Q: What does PET-OMat-S (machine-learned potential) give for SrCaMg<sub>4</sub>Ag<sub>8</sub> (P4/mmm)?
A: The cell volume is 299.6 Å³ and the number of formula units Z is 1.

Q: What does HSE06 give for CdCl<sub>3</sub> (C2)?
A: The cell volume (16 atoms) is 589.0 Å³.

Task: estimate the r2SCAN result for Sr<sub>3</sub>BiO<sub>5</sub> (P4/mmm).
Answer: cell volume 152.6 Å³, number of formula units Z 1 and volume per atom 16.96 Å³

Q: What does PBEsol give for Au<sub>2</sub>ZnSnS<sub>4</sub> (I-42m)?
A: The cell volume (Z = 2) is 355.6 Å³.

Q: What does MACE-MPA-0 (machine-learned potential) give for BSbO<sub>4</sub> (I-4)?
A: The cell volume is 163.2 Å³ and the number of formula units Z is 2.

Q: What does MACE-MPA-0 (machine-learned potential) give for Ba<sub>2</sub>ZrNbO<sub>6</sub> (P4/mmm)?
A: The cell volume is 148.7 Å³, the number of formula units Z is 1 and the volume per atom is 14.87 Å³.

Task: estimate the PBE result for AgAl<sub>3</sub> (P4/mmm).
Answer: cell volume (4 atoms) 67.14 Å³

Q: What does MS0 give for CsCl-type LaSb?
A: The cell volume is 60.97 Å³ and the number of atoms in the cell is 2.